The (111) face of ZnAu2Ti [Fm-3m] (Au-terminated, with Ti beneath) was studied in DFT (r2SCAN), where its WF equals 4.74 eV.
The (10-11) face of Fe9Zr2Th [R-3m] was studied in DFT (r2SCAN), where its WF equals 3.27 eV.
Within DFT (r2SCAN), the (201) face of Fe5O7 [C2/m] (O-terminated, with FeO beneath) is found to have a WF of 6.15 eV.
A slab model of the (101) surface of Al4AuPd (t_film ≈ 14 Å, surface ∥ parent {111}_cubic, outermost Al → In) was studied in optB86b-vdW, where its WF equals 4.06 eV.
Within hybrid DFT (HSE06), the (110) face of In2PSb [Amm2] (3.6-Å-thick slab) (remark: doubtful) is found to have a WF of 4.53 eV.
The (114) face of In2Ti [I4_1/amd] was studied in DFT (r2SCAN), where its WF equals 4.12 eV.
The (111) face of TlAgY2 [Fm-3m] was studied in DFT (r2SCAN), where its WF equals 3.14 eV.
Within DFT-PBEsol, the (100) surface of ZnGaSnSb3 [Imm2] (8.8 Å film) is found to have a WF of 4.58 eV.
Within DFT (r2SCAN), the (10-10) face of CuAuRh2Sc4 [R-3m] (6.6-Å-thick slab) is found to have a WF of 3.42 eV.
The (11-20) face of Mo3V2Nb4 [P-3m1] (6.7-Å-thick slab) was studied in DFT (r2SCAN), where its WF equals 4.67 eV.
The (11-20) face of Zn2MoHf3 [P-3m1] was studied in DFT (r2SCAN), where its WF equals 4.31 eV.
Within DFT-PBEsol, the (100) face of GaAg3Pd4 [I4/mmm] (4.2-Å-thick slab) is found to have a WF of 4.84 eV.
Within DFT (r2SCAN), the (0001) face of Cu4SrAs2 [R-3m] is found to have a WF of 2.39 eV.
The (110) surface of CaYS2 [P4/mmm] (11.0 Å film) was studied in hybrid DFT (HSE06) (remark: doubtful), where its WF equals 1.85 eV.
The (210) face of NiCaH3 [Pm-3m] (NM calculation) was studied in DFT (r2SCAN), where its WF equals 2.64 eV.
Within DFT (r2SCAN), the (001) face of Rh5Ca2B4 [Fmmm] (Ca-terminated, with 2 B beneath) is found to have a WF of 1.89 eV.
Within DFT (r2SCAN), the (013) surface of Sr2Zn2Al [Immm] is found to have a WF of 2.94 eV.
The (01-18) face of Ni2Li3 [R-3m] was studied in DFT-PBEsol, where its WF equals 2.61 eV.
Within r2SCAN+rVV10, the (110) face of WLaB4 [Cmmm] is found to have a WF of 3.48 eV.
The (001) face of ZnPtIr2Ti2 [C2/m] was studied in DFT (r2SCAN), where its WF equals 4.75 eV.
Within DFT (r2SCAN), the (10-10) face of Ho5Ge3C [P6_3/mcm] (Ge-terminated, with Ho beneath) is found to have a WF of 4.81 eV.
The (001) face of ScNiBa2SbO3 [P4/nmm] (NM calculation) was studied in r2SCAN+rVV10, where its WF equals 1.83 eV.
The (100) face of CuSi2 [Fm-3m] was studied in DFT (r2SCAN), where its WF equals 4.47 eV.
The (111) surface of B20 FeGe [P213] (ending in half a plane of Fe over Ge) was studied in DFT (r2SCAN), where its WF equals 4.45 eV.